Computed values

Calculations on Y3Si4 in Cmcm, no. 63 with r2SCAN meta-GGA yield a σ_abs/V for a small spherical nanoparticle in water at λ = 400–700 nm of 13 μm²/μm³ and a σ_abs/V for a small spherical nanoparticle in water at λ = 700–1350 nm of 4.0 μm²/μm³.
With r2SCAN+U, we obtain for the O 1s core level of CrAsO4 in Pnma a binding energy E_B (E_VBM = 0) of 529.60 eV.